DFT results

DFT-r2SCAN predicts that RbLiMoO4 (Cm) has a calculated direct band gap of 4.93 eV.
r2SCAN+rVV10 predicts that KORb (No. 189) has a formation energy per atom of -1.16 eV/atom.